B2 TiRu
functional: MACE-MPA-0 (machine-learned potential)
cell volume (2 atoms): 29.13 Å³

RbCoS2 (C2/c, monoclinic)
functional: r²SCAN
cell volume (16 atoms): 418.9 Å³
volume per atom: 26.18 Å³

CdZnSn2Sb4 (P21, monoclinic)
functional: r2SCAN+rVV10
cell volume V: 453.1 Å³
number of formula units Z: 2

Tl4MgU3Te8 (R-3m, rhombohedral)
functional: r2SCAN+rVV10
unit-cell volume (hexagonal axes, Z = 3): 1656 Å³
volume per atom: 34.50 Å³

AgIrS2 (R-3m, rhombohedral)
functional: optB88-vdW
unit cell volume (hexagonal axes): 239.7 Å³
number of formula units Z: 3

ordered GaTe0.5S0.5 (R3m, rhombohedral)
functional: LDA
volume of the conventional unit cell (hexagonal axes): 250.5 Å³
number of atoms in the cell: 12
volume per atom: 20.87 Å³

ScMoO2 (C2/c, monoclinic)
functional: r2SCAN+U
volume of the unit cell (Z = 4): 223.7 Å³
volume per atom: 13.98 Å³

RbAuO2 (P21/m, monoclinic)
functional: r²SCAN
volume of the conventional unit cell (Z = 2): 173.2 Å³

AlGaP2Te6Se2 (P1)
functional: r²SCAN
unit cell volume: 387.6 Å³
number of formula units Z: 1
volume per atom: 32.30 Å³

BePdF6 (P21/c, monoclinic)
functional: r²SCAN
unit cell volume (32 atoms): 377.0 Å³

ordered Na0.5Li0.5TaO3 (R3, rhombohedral)
functional: MACE-MPA-0+D3(BJ) (machine-learned potential)
unit cell volume (hexagonal axes): 342.1 Å³
number of atoms in the cell: 30
volume per atom: 11.40 Å³

Hg5MgSe5Te (Pmm2, orthorhombic)
functional: r²SCAN
unit cell volume (12 atoms): 362.0 Å³
volume per atom: 30.17 Å³